DFT results

TiGeO₄ [P4̄2₁m, #113] by DFT-PBEsol -> orientationally averaged electronic relative permittivity ε_r,∞ 6.204, static refractive index n(0) averaged over directions 2.491